DFT results

Crystal  Symmetry  Functional  Result
Rb2SrCdP2  Pmc21  r2SCAN + SOC  valence-band spin splitting Δv 21 meV; valence-band spin-splitting coefficient α 0.50 eV Å; spin-splitting energy ΔE (CB) 0.00 meV
Na7PaO6  R3  r2SCAN + SOC  valence-band spin splitting Δv 7 meV; valence-band spin-splitting coefficient α 0.09 eV Å; spin-splitting energy ΔE (CB) 0.00 meV
K2Sc2HfSe6  C2/m  r2SCAN + SOC  valence-band spin splitting Δv 0.00 meV; valence-band spin-splitting coefficient α 0.00 eV Å; spin-splitting energy ΔE (CB) 0.00 meV; conduction-band spin-splitting coefficient α 0.00 eV Å
SrLaAgTe3  Cmcm  r2SCAN + SOC  valence-band spin splitting Δv 0.00 meV; valence-band spin-splitting coefficient α 0.00 eV Å; spin-splitting energy ΔE (CB) 0.00 meV; conduction-band spin-splitting coefficient α 0.00 eV Å
C14H20Cl4N2O4U  P-1  r2SCAN + SOC  valence-band spin splitting Δv 0.00 meV; valence-band spin-splitting coefficient α 0.00 eV Å; spin-splitting energy ΔE (CB) 0.00 meV; conduction-band spin-splitting coefficient α 0.00 eV Å
H-type La2Si2O7  P-1  r2SCAN + SOC  valence-band spin splitting Δv 0.00 meV; valence-band spin-splitting coefficient α 0.00 eV Å; spin-splitting energy ΔE (CB) 0.00 meV; conduction-band spin-splitting coefficient α 0.00 eV Å
AgScP2Se6  P-31c  r2SCAN + SOC  valence-band spin splitting Δv 0.00 meV; valence-band spin-splitting coefficient α 0.00 eV Å; spin-splitting energy ΔE (CB) 0.00 meV; conduction-band spin-splitting coefficient α 0.00 eV Å
Sc2TiO5  Pnma  r2SCAN + SOC  valence-band spin splitting Δv 0.00 meV; valence-band spin-splitting coefficient α 0.00 eV Å; spin-splitting energy ΔE (CB) 0.00 meV; conduction-band spin-splitting coefficient α 0.00 eV Å
InF3  Pnma  r2SCAN + SOC  valence-band spin splitting Δv 0.00 meV; valence-band spin-splitting coefficient α 0.00 eV Å; spin-splitting energy ΔE (CB) 0.00 meV; conduction-band spin-splitting coefficient α 0.00 eV Å
TiTe3O8  Ia-3  r2SCAN + SOC  valence-band spin splitting Δv 0.00 meV; valence-band spin-splitting coefficient α 0.00 eV Å; spin-splitting energy ΔE (CB) 0.00 meV; conduction-band spin-splitting coefficient α 0.00 eV Å
CsSbF6  R-3  r2SCAN + SOC  valence-band spin splitting Δv 0.00 meV; valence-band spin-splitting coefficient α 0.00 eV Å; spin-splitting energy ΔE (CB) 0.00 meV; conduction-band spin-splitting coefficient α 0.00 eV Å
CsBiPdF6  Cm  r2SCAN + SOC  valence-band spin splitting Δv 7 meV; valence-band spin-splitting coefficient α 0.07 eV Å; spin-splitting energy ΔE (CB) 4 meV; conduction-band spin-splitting coefficient α 0.17 eV Å
RbTlS  P3m1  r2SCAN + SOC  valence-band spin splitting Δv 27 meV; spin-splitting energy ΔE (CB) 14 meV; conduction-band spin-splitting coefficient α 0.46 eV Å
Rb4TlF5  I4  r2SCAN + SOC  valence-band spin splitting Δv 0.00 meV; spin-splitting energy ΔE (CB) 28 meV; conduction-band spin-splitting coefficient α 0.13 eV Å
RbCuZrS3  Cmcm  r2SCAN + SOC  valence-band spin splitting Δv 0.00 meV; valence-band spin-splitting coefficient α 0.00 eV Å; spin-splitting energy ΔE (CB) 0.00 meV; conduction-band spin-splitting coefficient α 0.00 eV Å
C10H8Br2CdN2  C2/c  r2SCAN + SOC  valence-band spin splitting Δv 0.00 meV; valence-band spin-splitting coefficient α 0.00 eV Å; spin-splitting energy ΔE (CB) 0.00 meV; conduction-band spin-splitting coefficient α 0.00 eV Å
Fr2SbCl5  I4mm  r2SCAN + SOC  valence-band spin splitting Δv 0.00 meV; spin-splitting energy ΔE (CB) 0.00 meV
ordered Na0.5Li0.5BNH5  P-1  r2SCAN + SOC  valence-band spin splitting Δv 0.00 meV; valence-band spin-splitting coefficient α 0.00 eV Å; spin-splitting energy ΔE (CB) 0.00 meV; conduction-band spin-splitting coefficient α 0.00 eV Å
ordered Ba2GeTe2.5Se1.5  P1  r2SCAN + SOC  valence-band spin splitting Δv 0.00 meV; valence-band spin-splitting coefficient α 0.13 eV Å; spin-splitting energy ΔE (CB) 0.00 meV; conduction-band spin-splitting coefficient α 0.14 eV Å
CaLa2SnO6  R3  r2SCAN + SOC  valence-band spin splitting Δv 0.00 meV; spin-splitting energy ΔE (CB) 0.00 meV
Sr2CaP2  Cmc21  r2SCAN + SOC  valence-band spin splitting Δv 0.00 meV; spin-splitting energy ΔE (CB) 0.00 meV
BaLaIO6  P312  r2SCAN + SOC  valence-band spin splitting Δv 0.00 meV; spin-splitting energy ΔE (CB) 0.00 meV
Cs3GaSe3  P21/c  r2SCAN + SOC  valence-band spin splitting Δv 0.00 meV; valence-band spin-splitting coefficient α 0.00 eV Å; spin-splitting energy ΔE (CB) 0.00 meV; conduction-band spin-splitting coefficient α 0.00 eV Å
InIBr2  P-1  r2SCAN + SOC  valence-band spin splitting Δv 0.00 meV; valence-band spin-splitting coefficient α 0.00 eV Å; spin-splitting energy ΔE (CB) 0.00 meV; conduction-band spin-splitting coefficient α 0.00 eV Å
Y2HfO5  Cmcm  r2SCAN + SOC  valence-band spin splitting Δv 0.00 meV; valence-band spin-splitting coefficient α 0.00 eV Å; spin-splitting energy ΔE (CB) 0.00 meV; conduction-band spin-splitting coefficient α 0.00 eV Å
ordered Na1.5Li0.5ZrO3  C2/m  r2SCAN + SOC  valence-band spin splitting Δv 0.00 meV; valence-band spin-splitting coefficient α 0.00 eV Å; spin-splitting energy ΔE (CB) 0.00 meV; conduction-band spin-splitting coefficient α 0.00 eV Å
ZnS  P3m1  r2SCAN + SOC  valence-band spin splitting Δv 0.00 meV; spin-splitting energy ΔE (CB) 0.00 meV
CaAgF5  P-1  r2SCAN + SOC  valence-band spin splitting Δv 0.00 meV; valence-band spin-splitting coefficient α 0.00 eV Å; spin-splitting energy ΔE (CB) 0.00 meV; conduction-band spin-splitting coefficient α 0.00 eV Å
C14H9MnO7  P-1  r2SCAN + SOC  valence-band spin splitting Δv 0.00 meV; valence-band spin-splitting coefficient α 0.00 eV Å; spin-splitting energy ΔE (CB) 0.00 meV; conduction-band spin-splitting coefficient α 0.00 eV Å
Rb4CdBr6  R-3c  r2SCAN + SOC  valence-band spin splitting Δv 0.00 meV; valence-band spin-splitting coefficient α 0.00 eV Å; spin-splitting energy ΔE (CB) 0.00 meV; conduction-band spin-splitting coefficient α 0.00 eV Å
Tl2CdInCl5  Immm  r2SCAN + SOC  valence-band spin splitting Δv 0.00 meV; valence-band spin-splitting coefficient α 0.00 eV Å; spin-splitting energy ΔE (CB) 0.00 meV; conduction-band spin-splitting coefficient α 0.00 eV Å
KNaGeO3  Pna21  r2SCAN + SOC  valence-band spin splitting Δv 0.00 meV; spin-splitting energy ΔE (CB) 0.00 meV